Computed values

Q: What does r²SCAN give for a disordered solid solution of Pt3In0.5Zn0.5 (No. 221)?
A: The mean nearest-neighbour Pt–In distance is 2.82 Å and the mean nearest-neighbour Pt–Zn distance is 2.77 Å.

Task: estimate the r²SCAN+U result for a disordered solid solution of Ni0.25Mn0.75O (No. 225).
Answer: mean nearest-neighbour Ni–O distance 2.14 Å and mean nearest-neighbour Mn–O distance 2.20 Å

Task: estimate the r²SCAN result for a disordered solid solution of Cu0.254Ag0.746 (No. 225).
Answer: average NN distance d(Cu–Cu) 2.73 Å, mean nearest-neighbour Cu–Ag distance 2.80 Å and average NN distance d(Ag–Ag) 2.85 Å

Q: What does r²SCAN+rVV10 give for a disordered solid solution of HgS0.738Te0.262 (No. 154)?
A: The mean nearest-neighbour Hg–S distance is 2.40 Å and the mean nearest-neighbour Hg–Te distance is 2.66 Å.

Task: estimate the r²SCAN+rVV10 result for a disordered solid solution of Pt0.762W0.238Se2 (No. 164).
Answer: mean nearest-neighbour Pt–Se distance 2.52 Å and mean nearest-neighbour W–Se distance 2.57 Å

Task: estimate the r²SCAN+U result for a disordered solid solution of V0.625Ge0.375O2 (No. 136).
Answer: mean nearest-neighbour V–O distance 1.93 Å and mean nearest-neighbour Ge–O distance 1.89 Å

Task: estimate the r²SCAN+rVV10 result for a disordered solid solution of Mo0.967Si0.033Te2 (No. 194).
Answer: mean nearest-neighbour Mo–Te distance 2.72 Å and mean nearest-neighbour Si–Te distance 2.73 Å

Q: What does r²SCAN give for a disordered solid solution of LaV0.75As0.25O4 (No. 14)?
A: The mean nearest-neighbour V–O distance is 1.71 Å and the mean nearest-neighbour As–O distance is 1.69 Å.

Task: estimate the r²SCAN+U result for a disordered solid solution of TiInO3 (No. 2).
Answer: mean nearest-neighbour Ti–O distance 2.10 Å and mean nearest-neighbour In–O distance 2.18 Å

Task: estimate the r²SCAN+U result for a disordered solid solution of YTi0.75Fe0.25O3 (No. 62).
Answer: mean nearest-neighbour Ti–O distance 2.03 Å and mean nearest-neighbour Fe–O distance 2.12 Å

Task: estimate the r²SCAN result for a disordered solid solution of In0.875Rh0.125N (No. 186).
Answer: mean nearest-neighbour In–N distance 2.17 Å and mean nearest-neighbour Rh–N distance 2.03 Å

Task: estimate the r²SCAN+rVV10 result for a disordered solid solution of Cd0.636Zn0.364Se (No. 186).
Answer: mean nearest-neighbour Cd–Se distance 2.63 Å and mean nearest-neighbour Zn–Se distance 2.46 Å

Task: estimate the r²SCAN result for a disordered solid solution of Gd0.875Y0.125VO4 (No. 141).
Answer: mean nearest-neighbour Gd–O distance 2.40 Å and mean nearest-neighbour Y–O distance 2.38 Å

Task: estimate the r²SCAN result for a disordered solid solution of Ca0.75Sr0.25MoO4 (No. 88).
Answer: mean nearest-neighbour Ca–O distance 2.47 Å and mean nearest-neighbour Sr–O distance 2.55 Å

Q: What does r²SCAN+rVV10 give for a disordered solid solution of Si0.938Cr0.062Se2 (No. 14)?
A: The mean nearest-neighbour Si–Se distance is 2.29 Å and the mean nearest-neighbour Cr–Se distance is 2.32 Å.

Q: What does r²SCAN+rVV10 give for a disordered solid solution of GaTe0.5Se0.5 (No. 194)?
A: The mean nearest-neighbour Ga–Te distance is 2.65 Å and the mean nearest-neighbour Ga–Se distance is 2.48 Å.

Q: What does r²SCAN give for a disordered solid solution of Ag1.5Cu0.5CdSiS4 (No. 31)?
A: The mean nearest-neighbour Ag–S distance is 2.54 Å and the mean nearest-neighbour Cu–S distance is 2.34 Å.

Q: What does r²SCAN+U give for a disordered solid solution of Ni0.875Zn0.125TiO3 (No. 148)?
A: The mean nearest-neighbour Ni–O distance is 2.08 Å and the mean nearest-neighbour Zn–O distance is 2.11 Å.

Q: What does r²SCAN give for a disordered solid solution of FeCo0.733Si0.267 (No. 221)?
A: The mean nearest-neighbour Fe–Co distance is 2.45 Å and the mean nearest-neighbour Fe–Si distance is 2.45 Å.

Q: What does r²SCAN give for a disordered solid solution of Al2.5In1.5C3 (No. 166)?
A: The mean nearest-neighbour Al–C distance is 2.09 Å and the mean nearest-neighbour In–C distance is 2.27 Å.